Cl$_{6}$Cs$_{2}$Si [Fm$\bar{3}$m, No. 225]; r²SCAN; unit cell volume: 1081 Å³; number of formula units Z: 4